Task: estimate the DFT (LDA) result for Ir1 Rh1 [P-3m1, No. 164].
Answer: density of states within about 0.2 eV of the Fermi level 1.348 states/eV per atom and mean Fermi velocity 4.494 10⁵ m/s

Task: estimate the DFT (r2SCAN) result for Zr4NbRu5 [P4/mmm].
Answer: mean Bader basin volume (Zr) 12.9 Å³, mean Bader basin volume (Nb) 13.7 Å³ and mean Bader basin volume (Ru) 20.8 Å³

Q: What does MACE-MPA-0 (machine-learned potential) give for CdZn4Se3Te2 [Cm]?
A: The bulk modulus is 47 GPa.

Task: estimate the DFT (r2SCAN) result for Bi2 I1 Lu1 O4 [P4/mmm, No. 123].
Answer: quadrupole coupling size (Bi) 227 MHz, highest NQR line (Bi) 37.9 MHz, field gradient Vzz (O) 5.95 ×10²¹ V/m², field gradient's asymmetry (O) 0.82, quadrupole coupling size (O) 3.68 MHz and highest NQR line (O) 1.00 MHz

Task: estimate the DFT (r2SCAN) result for Ru1 Ta2 W1 [Fm-3m, No. 225].
Answer: plasma frequency 3.80 eV, rms Fermi velocity 6.40 ×10⁵ m/s and resistivity times mean free path 23.1 ×10⁻¹⁶ Ω m²

Task: estimate the DFT (r2SCAN) result for Ba2Ag3In2 [Cmcm].
Answer: unscreened plasma energy of free electrons 3.16 eV, least unscreened plasma energy over polarisations 2.81 eV, lowest plasmon 8.76 eV, plasmonic quality −ε1/ε2 at 633 nm 0.14, sunlight absorbed by an opaque piece 42 % and daylight through a 10 nm film 27 %

Task: estimate the DFT-PBEsol result for Ca1 O3 Sb1 [R-3, No. 148] ([11-20]–[0001] shear strain: +4.5%).
Answer: onset of strong absorption (10 per μm) 2.023 eV, reflectance at 589 nm 30.69 %, refractive index at 589 nm 3.305, extinction coefficient at 589 nm 0.736, refractive index at 193 nm 2.046 and extinction coefficient at 193 nm 1.109

Q: What does SG4 give for Ag2 In2 S3 Te1 [C2, No. 5] (remark: doubtful: the gap is so narrow that the bands may be inverted)?
A: The mean electron mass is 0.06 electron masses.

Q: What does r2SCAN+rVV10 give for a cubic Pd (111)/rhombohedral Al2O3 (0001) stack?
A: The shortest distance across is 2.47 Å and the interface dipole is 0.64 eV.

Task: estimate the DFT (r2SCAN) result for K3Rh(C2O4)2Cl2·4H2O [C2/m, No. 12].
Answer: field gradient Vzz (Rh) -5.39 ×10²¹ V/m², field gradient's asymmetry (Rh) 0.03, field gradient Vzz (C) 3.48 ×10²¹ V/m², field gradient's asymmetry (C) 0.55, field gradient Vzz (Cl) 16.5 ×10²¹ V/m² and field gradient's asymmetry (Cl) 0.11

Q: What does PBE0 give for the Zn–Al complex (Zn_Sn–Al_Sn) in rutile SnO2 [P42/mnm, No. 136] (remark: the host may rearrange around Al_Sn–Zn_Sn(-1))?
A: The binding energy (positive if they attract) (Al_Sn(-1) + Zn_Sn(0) → Al_Sn–Zn_Sn(-1)) is 0.94 eV.

Task: estimate the DFT (r2SCAN) result for B1 Ga1 Ni5 [P4/mmm, No. 123] (remark: metallic, and in good metals electrons carry most of the heat).
Answer: bulk over shear modulus 2.69, longitudinal sound speed 6.17 km/s, transverse sound speed 3.07 km/s, mean sound speed 3.45 km/s, Debye temperature 471 K and minimum lattice thermal conductivity 1.4 W/(m K)

Task: estimate the r2SCAN+rVV10 result for Ge1 In2 Se1 [I-42d, No. 122].
Answer: shear modulus 21.5 GPa, Young's modulus 56.6 GPa, Poisson ratio 0.31, density 5.42 g/cm³, hydrostatic bulk modulus 50.6 GPa and universal anisotropy index 0.86

Task: estimate the r2SCAN with spin–orbit coupling result for n-type conduction in S2 Se1 Sr3 [Immm, No. 71].
Answer: Seebeck coefficient at 600 K (doping 1e+18 per cm³) -584 μV/K, Seebeck coefficient at 600 K (doping 1e+19 per cm³) -387 μV/K, Seebeck coefficient at 600 K (doping 1e+20 per cm³) -198 μV/K and Seebeck coefficient at 600 K (doping 1e+21 per cm³) -60 μV/K

Task: estimate the DFT (r2SCAN) result for B1 Ni2 Ru1 Y1 [P4/mmm, No. 123].
Answer: plasma frequency 2.15 eV, rms Fermi velocity 3.65 ×10⁵ m/s, resistivity times mean free path 47.5 ×10⁻¹⁶ Ω m², lowest plasma frequency 1.86 eV, highest plasma frequency 2.63 eV and resistivity times mean free path along best axis 33.7 ×10⁻¹⁶ Ω m²

Task: estimate the HSE06 with r2SCAN's spin-orbit shift result for monolayer MoS2 stacked on monolayer WSe2.
Answer: computed lower sheet's gap 1.720 eV and computed upper sheet's gap 2.074 eV